Calculated properties

Formula & Space group & Case & Method & Remark & Result \\
\hline
o-HfO2 & Pca21 & Mg_Hf–V_O & PBE0 & the host may rearrange around Mg_Hf–v_O(+2) & transition level above valence band (+2/0) 1.52 eV \\
C9H7NO4Zn & C2/c & H vacancy, site 8f at 0.23 0.17 0.12 & r2SCAN+rVV10 with HSE06 band edges & - & transition level above valence band (+1/0) 2.35 eV; transition level below conduction band (+1/0) 2.34 eV; transition level above valence band (0/-1) 3.19 eV; transition level below conduction band (0/-1) 1.50 eV \\
CdCu2SiTeSe3 & Cm & point defect Tb_Cd & r2SCAN with HSE06 band edges & 4f levels left out & transition level above valence band (+1/0) 1.36 eV; transition level below conduction band (+1/0) 0.01 eV \\
AgHg2AlS4 & I-42m & S vacancy & DD-RSH-CAM & further charges may be stable & transition level above valence band (+2/0) 1.33 eV; transition level below conduction band (+2/0) 0.66 eV \\
SiS2-type BeI2 & - & point defect O_I & HSE06 & further charges may be stable & transition level above valence band (0/-1) 1.18 eV; transition level below conduction band (0/-1) 3.60 eV \\
WBi2O6 & Pca21 & point defect N_O, site 4a at 0.23 0.27 0.85 & r2SCAN with HSE06 band edges & further charges may be stable & transition level above valence band (+3/+2) 0.57 eV; transition level below conduction band (+3/+2) 2.78 eV; transition level above valence band (+2/-1) 1.35 eV; transition level below conduction band (+2/-1) 2.01 eV \\
BiRhS & P213 & Rh vacancy & r2SCAN with HSE06 band edges & further charges may be stable & transition level above valence band (+1/-1) 0.18 eV; transition level below conduction band (+1/-1) 0.76 eV; transition level above valence band (-1/-2) 0.58 eV; transition level below conduction band (-1/-2) 0.36 eV; transition level above valence band (-2/-3) 0.72 eV; transition level below conduction band (-2/-3) 0.22 eV \\
monoclinic TaRbO3 & - & point defect C_O, site 4i at 0.12 0 0.45 & r2SCAN with HSE06 band edges & - & transition level above valence band (+4/+3) 1.86 eV; transition level below conduction band (+4/+3) 3.28 eV \\
UMgSr2O6 & P21/c & point defect N_O, site 4e at 0.18 0.21 0.46 & DD-RSH-CAM & further charges may be stable & transition level above valence band (+3/+2) 0.98 eV; transition level below conduction band (+3/+2) 4.85 eV; transition level above valence band (+2/+1) 2.63 eV; transition level below conduction band (+2/+1) 3.19 eV; transition level above valence band (+1/-1) 2.69 eV; transition level below conduction band (+1/-1) 3.14 eV \\
Au2Sr4BaO8 & I4/mmm & point defect H_i & r2SCAN with HSE06 band edges & - & transition level above valence band (+1/0) 2.10 eV; transition level below conduction band (+1/0) 0.91 eV \\
W2Zn2SrBa3O12 & R3m & point defect La_Ba, site 3a at 0 0 0.5 & r2SCAN with HSE06 band edges & further charges may be stable & transition level above valence band (+1/0) 3.83 eV; transition level below conduction band (+1/0) 0.66 eV \\
Ruddlesden–Popper Zr2Ba3O7 & - & point defect N_O, site 8g at 0 0.5 0.1 & r2SCAN with HSE06 band edges & - & transition level above valence band (+3/+2) 1.22 eV; transition level below conduction band (+3/+2) 3.47 eV; transition level above valence band (0/-1) 1.95 eV; transition level below conduction band (0/-1) 2.73 eV \\
HfTi3O8 & P-1 & Al on Hf's site & HSE06 & - & transition level above valence band (+1/-1) 1.43 eV; transition level below conduction band (+1/-1) 2.63 eV \\
LaPS & Pnma & point defect Br_S, site 4c at 0.01 0.25 0.31 & HSE06 & - & transition level above valence band (+1/0) 0.72 eV; transition level below conduction band (+1/0) 0.02 eV \\
ZnGaInO4 & P2/m & N_O–W_In, an ordered alloy & r2SCAN & - & transition level above valence band (+2/+1) 1.65 eV \\
CdAg2SiTe4 & I-42m & point defect Sm_Cd & r2SCAN+rVV10 with HSE06 band edges & 4f levels left out & transition level above valence band (+1/0) 1.10 eV; transition level below conduction band (+1/0) 0.01 eV \\
NaI3O8 & P-4 & Mg on Na's site, site 1c at 0.5 0.5 0 & HSE06 & - & transition level above valence band (+1/-1) 2.73 eV; transition level below conduction band (+1/-1) 1.92 eV \\
Bi2Ge3O9 & P63/m & point defect H_i & r2SCAN with HSE06 band edges & - & transition level above valence band (+1/-1) 3.29 eV; transition level below conduction band (+1/-1) 1.24 eV \\
InGa3N4 & P3m1 & C on N's site, site 1b at 1/3 2/3 0.44 & r2SCAN with HSE06 band edges & further charges may be stable & transition level above valence band (0/-1) 0.46 eV; transition level below conduction band (0/-1) 1.40 eV \\
24R-SiC & R3m & C vacancy, site 3a at 0 0 0.24 & r2SCAN with HSE06 band edges & - & transition level above valence band (+2/+1) 1.49 eV; transition level below conduction band (+2/+1) 1.12 eV; transition level above valence band (+1/0) 1.80 eV; transition level below conduction band (+1/0) 0.81 eV \\
Si2ON2 & Cmc21 & V on Si's site & r2SCAN with HSE06 band edges & - & transition level above valence band (+1/0) 2.07 eV; transition level below conduction band (+1/0) 4.54 eV; transition level above valence band (0/-1) 3.63 eV; transition level below conduction band (0/-1) 2.98 eV; transition level above valence band (-1/-2) 6.42 eV; transition level below conduction band (-1/-2) 0.18 eV \\
YTbRb2O4 & P-3m1 & point defect V_O, site 2d at 1/3 2/3 0.59 & DD-RSH-CAM & further charges may be stable; 4f levels left out & transition level above valence band (+2/+1) 3.59 eV; transition level below conduction band (+2/+1) 3.33 eV; transition level above valence band (+1/0) 5.18 eV; transition level below conduction band (+1/0) 1.74 eV \\
Ba3Al4O9 & P-1 & Cr on Al's site, site 2i at 0.26 0.72 0.43 & r2SCAN with HSE06 band edges & - & transition level above valence band (+2/+1) 1.23 eV; transition level below conduction band (+2/+1) 4.19 eV; transition level above valence band (+1/0) 3.62 eV; transition level below conduction band (+1/0) 1.79 eV \\
cubic In2ZnS4 & Fd-3m & point defect Ni_Zn & HSE06 & - & transition level above valence band (+3/0) 0.18 eV; transition level below conduction band (+3/0) 2.18 eV; transition level above valence band (0/-1) 1.92 eV; transition level below conduction band (0/-1) 0.44 eV \\